Computed values

## Y2Cu3Si (yttrium copper silicide) [Fmmm, orthorhombic]
r²SCAN results
average Bader volume per Y atom: 15.4 Å^3
average Bader volume per Cu atom: 18.9 Å^3
average Bader volume per Si atom: 22.8 Å^3

## ErAu3Al7 [R-3c]
r²SCAN results
average Bader volume per Er atom: 16.3 Å^3
average Bader volume per Au atom: 36.1 Å^3
average Bader volume per Al atom: 10.0 Å^3